Simulation summary

## brownmillerite dicalcium aluminate, Cr$_{Al}$ defect, Wyckoff site 4a, x = 0, y = 0, z = 0.49
r²SCAN with HSE06 band edges results
remark: further charges may be stable
ZPL (e⁻ capture at q = +1): 3.81 eV
lattice relaxation energy for electron capture by the +1 charge state: 1.03 eV
average phonon energy for electron capture in charge state +1: 88 meV
lower-bound estimate of the Huang–Rhys parameter S for electron trapping in charge state +1: 11.8
E$_{em}$ (radiative e⁻ capture, initial charge +1): 2.78 eV

## Nb$_{5}$Rh$_{4}$Ir [P4/mmm, #123]
r²SCAN results
stiffness coefficient c$_{11}$: 397 GPa
stiffness coefficient c$_{12}$: 138 GPa
stiffness coefficient c$_{13}$: 182 GPa
stiffness coefficient c$_{33}$: 405 GPa
stiffness coefficient c$_{44}$: 112 GPa
stiffness coefficient c$_{66}$: 32.5 GPa